{"formula": "Ba2Ni5Si4", "sg": "C2/m", "xc": "r2SCAN", "unit cell volume [Å³]": 401.5, "number of atoms in the cell": 22, "volume per atom [Å³]": 18.25}